Calculated properties

Compound  Symmetry  Case  Method  Remark  Result
Hf₂ON₂  No. 1  -  r²SCAN  -  energy above the convex hull 7 meV per atom; cohesive energy of the solid 7.49 eV per atom; density 10.5 g cm⁻³; E_form (SOC) -2.459 eV per atom
Ni-Rh-Ir compound NiRh₂Ir₃  No. 15  -  r2SCAN+SOC  -  magnetic polarization J (spin only) 0.24 T
Cd₅TeS₄  No. 119  S on the Cd site (SCd), Wyckoff position 4e at (0, 0, 0.19)  HSE  -  E(0/2-) - E_VBM 1.35 eV; E_CBM - E(0/2-) 0.03 eV
Ti₂La₃Ge₄N₁₁  No. 100  -  HSE  -  computed min. direct gap 3.72 eV; computed band gap including spin-orbit coupling 3.65 eV; density 5.38 g cm⁻³; energy above the convex hull of competing phases 20 meV per atom
Ge₂Ta₂O₇  No. 36  -  r²SCAN  -  electron effective mass m_e* along the a direction 0.47 mₑ; electron effective mass m_e* along the b direction 1.7 mₑ; m_e* along c 2.5 mₑ
MnC6N2H4Br2  P21  -  HSE  -  electronic contribution to the dielectric constant 3.08; refraction index 1.75; double refraction 0.208; reflectance R (hν < E_g) 0.075; electronic contribution to the polarizability 21.4 Å³ per formula unit
barium yttrium gold selenide BaYAuSe₃  No. 63  -  r2SCAN+rVV10  -  mean atomic volume 26 A^3/atom
cobalt palladium phosphide CoPd₅P  No. 123  -  r²SCAN  -  D(E_F) 0.28 per eV per atom
RuAg₂CO₂F₆  No. 2  share: 43  PBE0 with 43% exact exchange  -  E_g (PBE0, α = 43%) 5.53 eV
MoSSe  No. 156  -  GFN1-xTB (tight binding)  doubtful: it relaxed to a cell whose proportions differ from the given one's by over 8%  mean atomic volume 19 A^3/atom
CsK(ClO4)2  R-3m  -  r2SCANh  -  net spin moment 0.0 Bohr magnetons per atom
lanthanum nickel phosphide LaNi₄P₁₂  No. 204  -  r²SCAN  -  modulus of rigidity 77.8 GPa; Young's modulus E 194 GPa; Poisson coefficient 0.24; density 4.99 g cm⁻³; modulus of hydrostatic compression 126 GPa; A_U 0.00
Sr-Ni compound Sr₂Ni₃  No. 164  -  HSE  -  computed electronic band gap 0.0 eV
Zn₂GeTe₄  No. 82  -  G0W0 with spin-orbit coupling  -  computed electronic band gap 0.9 eV
europium manganese oxide Eu₃MnO₆  No. 148  -  r2SCAN+U  -  average Bader charge of Eu 1.92 e; average Bader charge of Mn 1.99 e; average Bader charge of O -1.29 e
zinc niobium fluoride ZnNbF₆  No. 225  -  GGA-PBEsol  -  computed electronic band gap 0.0 eV
triclinic HfZrO₄(001) [baddeleyite (001)]/Ta₃I₇(001)  -  -  r2SCAN+rVV10  -  interfacial work of separation 0.243 J m⁻²; minimum interfacial distance 2.92 Å; potential step due to the interface dipole 0.758 eV
Fe3GaAl  R-3m  -  r²SCAN  -  intraband plasma frequency 3.87 eV; root-mean-square Fermi velocity 4.06 ×10⁵ m/s; figure of merit ρ_0λ 16.0 ×10⁻¹⁶ Ω m²; minimum plasma energy ħω_p 3.33 eV; maximum plasma frequency 4.78 eV; product of bulk resistivity and mean free path (ρ_0λ) along the optimal axis 11.2 ×10⁻¹⁶ Ω m²
yttrium indium selenide Y₇In₂Se₃  No. 12  -  DFT-LDA  -  DOS near E_F (about ±0.4 eV) 0.889 states/eV per atom
potassium zinc selenide K₂ZnSe₂  No. 72  -  r2SCAN+rVV10  -  K 3p electron count per atom (filled states) 6.0; occupied K 3p band centre relative to the VBM -13.28 eV; Zn 3d electron count per atom (filled states) 10; occupied Zn 3d band centre relative to the VBM -5.95 eV; Se 4p electron count per atom (filled states) 5.3; occupied Se 4p band centre relative to the VBM -1.22 eV
Mg-Sn-Bi compound MgSn₂Bi  No. 11  -  r2SCAN+rVV10  -  average Bader charge of Mg 1.48 e; average Bader charge of Sn -0.10 e; average Bader charge of Bi -1.28 e
Ca-La-Zn compound Ca₂LaZn₆  No. 191  -  r²SCAN  -  modulus of rigidity 21.4 GPa; Young's modulus E 56.0 GPa; Poisson coefficient 0.31; density 5.09 g cm⁻³; modulus of hydrostatic compression 45.7 GPa; A_U 0.76
Na3Pb2US6  C2/m  -  r2SCAN shifted to the HSE06 gap  -  refractive index at 589 nm normal to the ab plane 2.51; refractive index along the b axis at 589 nm 2.83; index of refraction along a at a wavelength of 589 nm 2.85
Zr2Ni9Sn  P4/mmm  -  r²SCAN  -  real part of the dielectric constant at a wavelength of 633 nm -6.6; optical dielectric constant (imaginary part, 633 nm) 35